DFT-LDA gives Cd₂TeSe in P-4m2 an average linear thermal expansion coefficient at 300 K of 3.798 ppm/K, a Grüneisen parameter at 300 K of 0.442, a heat capacity at 300 K under constant pressure of 96.80 J/(mol K) and a S(298.15 K) of 178.08 J/(mol K).
PBEsol+DMFT predicts that 1T-TiSe₂ (+3.6% [11-20] uniaxial strain, lateral dimensions fixed) has a Sommerfeld coefficient of 1.362 mJ/(mol K²).
r²SCAN+rVV10 predicts that Sn₃GeS₄ in Pm has a vib. entropy (50 K) of 46.4 J/(mol K), a vib. entropy (100 K) of 116.8 J/(mol K), a vib. entropy (200 K) of 224.8 J/(mol K), a vib. entropy (298 K) of 298.4 J/(mol K), a vib. entropy (600 K) of 433.6 J/(mol K) and a vib. entropy (1000 K) of 534.4 J/(mol K).
DFT (PBEsol) gives GaSc2Al3N6 in P3m1 a lowest q = 0 optical phonon frequency ν_opt (minus sign if imaginary) of 107.3 1/cm, an average linear thermal expansion coefficient at 300 K of 8.770 ppm/K, a Grüneisen parameter at 300 K of 1.942, a heat capacity at 300 K under constant pressure of 221.6 J/(mol K) and a S(298.15 K) of 182.3 J/(mol K).
r2SCAN meta-GGA gives Ba(ClO₃)₂·H₂O in C2/c a vib. entropy (50 K) of 32 J/(mol K), a vib. entropy (100 K) of 94 J/(mol K), a vib. entropy (200 K) of 191 J/(mol K), a vib. entropy (298 K) of 264 J/(mol K), a vib. entropy (600 K) of 424 J/(mol K) and a vib. entropy (1000 K) of 557 J/(mol K).
PBEsol+DMFT gives Hf2Ni2Zn3 in C2/m a Sommerfeld coefficient of 11.186 mJ/(mol K²).
r²SCAN, harmonic, at constant volume gives W₃Lu₂O₁₂ in R-3c a harmonic vibrational heat capacity at 298 K calculated with r2SCAN of 320 J/(mol K).
r2SCAN meta-GGA predicts that B2 AlY has an average linear thermal expansion coefficient at 300 K of 12.37 ppm/K, a Grüneisen parameter at 300 K of 1.470, a heat capacity at 300 K under constant pressure of 47.88 J/(mol K) and a S(298.15 K) of 64.80 J/(mol K).
r2SCAN meta-GGA gives GaAu₂Sb in R3m a distance to the convex hull of 69 meV atom⁻¹, a cohesive energy (E_coh) of 3.13 eV per atom, a density of states at the Fermi level of 0.34 per eV per atom, an unenhanced Sommerfeld coefficient γ of 3.20 mJ/(mol K²), a ρ of 11.39 g/cm^3 and a formation energy with SOC of -0.074 eV per atom.
In the lab, MnO2 (Braunstein) shows a standard entropy of 53 J/(mol K) (298 K). In the lab, MnO2 (β, P42/mnm) shows a heat capacity of 54 J/(mol K) (298 K). harmonic phonons (r²SCAN+U, with PBEsol+U's Born charges) predicts that MnO2 in Pa-3 has a first phononic bandgap edge ratio f_upper/f_lower from r2SCAN+U (1 when there is no gap) of 1.11, a zero-point vibrational energy (ZPVE) calculated with r2SCAN+U of 81.0 meV atom⁻¹, a vibrational entropy at 298 K (r2SCAN+U) of 39.0 J/(mol K) and a r2SCAN+U harmonic constant-volume heat capacity at 298 K of 51.9 J/(mol K).
PET-OMAD-S (machine-learned potential) predicts that CdInPS in R3m has a lowest q = 0 optical phonon frequency ν_opt (minus sign if imaginary) of 46.67 1/cm, an average linear thermal expansion coefficient at 300 K of 5.186 ppm/K, a Grüneisen parameter at 300 K of 0.623, a heat capacity at 300 K under constant pressure of 91.88 J/(mol K) and a S(298.15 K) of 135.84 J/(mol K).
r2SCAN meta-GGA gives ZnCu₁₄Pd in Amm2 a distance to the convex hull of 31 meV atom⁻¹, a cohesive energy (E_coh) of 3.80 eV per atom, a density of states at the Fermi level of 0.26 per eV per atom, an unenhanced Sommerfeld coefficient γ of 9.9 mJ/(mol K²) and a ρ of 9.33 g/cm^3.
r2SCAN meta-GGA predicts that AuScSnS3 in Cmcm has a vib. entropy (50 K) of 35.4 J/(mol K), a vib. entropy (100 K) of 83.4 J/(mol K), a vib. entropy (200 K) of 160.2 J/(mol K), a vib. entropy (298 K) of 213.6 J/(mol K), a vib. entropy (600 K) of 313.8 J/(mol K) and a vib. entropy (1000 K) of 389.4 J/(mol K).
r2SCAN meta-GGA predicts that SrScMg2 in P4/mmm has a distance to the convex hull of 87 meV atom⁻¹, a cohesive energy (E_coh) of 2.31 eV per atom, a density of states at the Fermi level of 0.88 per eV per atom, an unenhanced Sommerfeld coefficient γ of 8.28 mJ/(mol K²) and a ρ of 2.56 g/cm^3.
As measured, Pt6Si5 (P21/m) has a density of 13.373 g/cm³ (X-ray). r2SCAN meta-GGA gives Pt₆Si₅ in P2₁/m a distance to the convex hull of 0.0 meV atom⁻¹, a cohesive energy (E_coh) of 5.93 eV per atom, a density of states at the Fermi level of 0.12 per eV per atom, an unenhanced Sommerfeld coefficient γ of 3.1 mJ/(mol K²), a ρ of 12.94 g/cm^3 and a formation energy with SOC of -0.685 eV per atom.
r2SCAN meta-GGA predicts that Mn5Co in C2/m has a distance to the convex hull of 24 meV atom⁻¹, a cohesive energy (E_coh) of 3.57 eV per atom, a density of states at the Fermi level of 0.50 per eV per atom, an unenhanced Sommerfeld coefficient γ of 7.08 mJ/(mol K²) and a ρ of 6.76 g/cm^3.
PBEsol+DMFT predicts that NbS in P-6m2 has a Sommerfeld coefficient of 3.660 mJ/(mol K²).
r2SCAN meta-GGA gives Pd₂Ni₂La₃Si₄ in Immm a distance to the convex hull of 48 meV atom⁻¹, a cohesive energy (E_coh) of 5.21 eV per atom, a density of states at the Fermi level of 0.64 per eV per atom, an unenhanced Sommerfeld coefficient γ of 16.5 mJ/(mol K²) and a ρ of 6.66 g/cm^3.
r2SCAN meta-GGA predicts that Ir₂Rh₅Fe₂ in P-1 has a distance to the convex hull of 65 meV atom⁻¹, a cohesive energy (E_coh) of 5.70 eV per atom, a density of states at the Fermi level of 1.05 per eV per atom, an unenhanced Sommerfeld coefficient γ of 22.32 mJ/(mol K²), a ρ of 13.73 g/cm^3 and a formation energy with SOC of -0.062 eV per atom.
PBEsol+DMFT gives NbTiZrN₃ in C2/c a Sommerfeld coefficient of 6.726 mJ/(mol K²).
r²SCAN+U predicts that murdochite-type MnMg₆O₈ has a vib. entropy (50 K) of 3 J/(mol K), a vib. entropy (100 K) of 22 J/(mol K), a vib. entropy (200 K) of 106 J/(mol K), a vib. entropy (298 K) of 200 J/(mol K), a vib. entropy (600 K) of 418 J/(mol K) and a vib. entropy (1000 K) of 600 J/(mol K).
r2SCAN meta-GGA gives RhNi₃Ca₂As₄ in P-4m2 a distance to the convex hull of 25 meV atom⁻¹, a cohesive energy (E_coh) of 4.25 eV per atom, a density of states at the Fermi level of 0.55 per eV per atom, an unenhanced Sommerfeld coefficient γ of 12.9 mJ/(mol K²) and a ρ of 6.60 g/cm^3.
PET-OMat, harmonic, on a structure that the potential relaxed and DFT didn't predicts that GdBaO in P4/nmm has an upper-to-lower edge frequency ratio of the lowest phonon band gap (machine-learning potential, 1 if no gap) of 1.32, a ZPE (MLIP) of 31.3 meV atom⁻¹ and a vibrational contribution to the entropy at T = 298 K (ML potential) of 122.4 J/(mol K).
r2SCAN meta-GGA gives Au8InSi2 in C2/m a distance to the convex hull of 52 meV atom⁻¹, a cohesive energy (E_coh) of 3.57 eV per atom, a density of states at the Fermi level of 0.28 per eV per atom, an unenhanced Sommerfeld coefficient γ of 7.4 mJ/(mol K²), a ρ of 14.28 g/cm^3 and a formation energy with SOC of -0.020 eV per atom.